Computed values

1. Au2S [Pn-3m]: r²SCAN cell volume 146.9 Å³, number of formula units Z 2
2. ordered Hf2Al0.25Ga0.75N [R-3m]: r²SCAN cell volume (hexagonal axes, 48 atoms) 737.6 Å³, volume per atom 15.37 Å³
3. RuS2 [P-3m1]: LDA cell volume 46.67 Å³, number of formula units Z 1
4. RbCd4As3 [R-3m]: r2SCAN+rVV10 cell volume (hexagonal axes) 641.0 Å³, number of atoms in the cell 24
5. Y2SiSe [I41/amd]: r²SCAN cell volume 395.4 Å³, number of atoms in the cell 16, volume per atom 24.71 Å³
6. Mg2Y2Ag3Au [I4mm]: MACE-MPA-0 (machine-learned potential) cell volume 340.5 Å³, number of atoms in the cell 16
7. PtCd4 [I4/m]: r²SCAN cell volume 189.5 Å³, number of atoms in the cell 10
8. La3YN4 [Pm-3m]: PET-OMat-S (machine-learned potential) cell volume (8 atoms) 142.1 Å³
9. Al5Ga [C2]: PBEsol cell volume (Z = 4) 543.3 Å³, volume per atom 22.64 Å³
10. BeCdSeTe [P3m1]: PBEsol cell volume (Z = 1) 99.93 Å³
11. ordered Ba0.5Ca1.5Zn [P4mm]: HSE06 cell volume (6 atoms) 206.0 Å³
12. YTi2O5F [Cm]: r²SCAN cell volume 223.7 Å³, number of atoms in the cell 18, volume per atom 12.43 Å³
13. NiIrGe3 [Pnma]: r²SCAN cell volume (Z = 4) 315.4 Å³
14. B3 ZnO: RPBE+D4+SOC cell volume 96.33 Å³, number of formula units Z 4
15. Tc3S2Br5 [R3]: r2SCAN+rVV10 cell volume (hexagonal axes) 1714 Å³, number of atoms in the cell 60
16. Ga4TeSe2S [P3m1]: PET-MAD-S 1.6+D3(BJ) (machine-learned potential) cell volume (8 atoms) 199.5 Å³, volume per atom 24.94 Å³